Simulation summary

We ran SevenNet-0 (machine-learned potential) on MgZnPI [#156] and found that its unit cell volume is 119.5 Å³ and its number of atoms in the cell is 4. We ran DFT (r2SCAN) on Ca$_3$Cu$_2$ [#164] and found that its volume of the conventional unit cell is 133.3 Å³ and its number of formula units Z is 1. We ran hybrid DFT (HSE06) on KRb3Mg4Bi4 [I4mm, tetragonal] and found that its cell volume is 853.5 Å³ and its number of formula units Z is 2. We ran DFT (r2SCAN) on BaSrYNbO$_6$ [#216] and found that its volume of the conventional unit cell (Z = 4) is 593.6 Å³ and its volume per atom is 14.84 Å³. When NiRhAl2 [P4/mmm] is calculated with DFT (r2SCAN), the unit cell volume (Z = 1) is 50.08 Å³. When Sb$_2$Al$_2$PAs$_3$ [#160] is calculated with DFT (PBEsol), the unit cell volume (hexagonal axes, 24 atoms) is 631.8 Å³ and the volume per atom is 26.32 Å³. When cubic perovskite barium lithium hydride is calculated with r2SCAN+rVV10, the cell volume V (Z = 1) is 63.05 Å³. When ZrLiPb$_2$ [#129] is calculated with DFT (PBEsol), the cell volume is 176.1 Å³ and the number of atoms in the cell is 8. When Cs2CaYbP2 [P-4m2] is calculated with r2SCAN+rVV10, the cell volume is 202.0 Å³ and the number of atoms in the cell is 6. When Mg$_8$Ni$_2$Pt [#12] is calculated with DFT (r2SCAN), the unit cell volume is 390.1 Å³ and the number of atoms in the cell is 22. When InAl$_4$PAs$_4$ [#8] is calculated with hybrid DFT (HSE06), the conventional cell volume (20 atoms) is 467.9 Å³. When NiTa2O6 [P42/mnm] is calculated with DFT (r2SCAN), the unit-cell volume is 203.0 Å³, the number of atoms in the cell is 18 and the volume per atom is 11.28 Å³. When TiTa$_{14}$V$_3$C$_9$ [#143] is calculated with DFT (r2SCAN), the unit cell volume is 359.4 Å³ and the number of formula units Z is 1. When InGa5P6 [Cm] is calculated with DFT (PBE), the unit cell volume (24 atoms) is 521.0 Å³. When KBiS2 [R-3m] is calculated with DFT (PBEsol), the conventional cell volume (hexagonal axes, Z = 3) is 318.8 Å³. We ran DFT (r2SCAN) on Ag$_3$Al$_2$V$_3$O$_{12}$ [#230] and found that its unit cell volume (Z = 8) is 1842 Å³ and its volume per atom is 11.51 Å³.